DFT results

## MoIrO6 [P2_1/c]
PBEsol+DMFT at 600 K, paramagnetic results
mass enhancement by DMFT: 1.00
electronic heat capacity coefficient γ by DMFT, per formula unit: 10.3 mJ/(mol K²)
instantaneous local moment by DMFT: 1.57 μB
lasting local moment by DMFT: 0.05 μB
paramagnet's gap by DMFT: 0.0 eV

## NaRh2O4 [Pnma]
r2SCAN+DMFT at 600 K, paramagnetic results
mass enhancement by DMFT: 1.22
electronic heat capacity coefficient γ by DMFT, per formula unit: 13.0 mJ/(mol K²)
largest instantaneous local moment along one axis by DMFT: 1.20 μB
paramagnet's largest lasting local moment along one axis by DMFT: 0.20 μB
paramagnet's gap by DMFT: 0.0 eV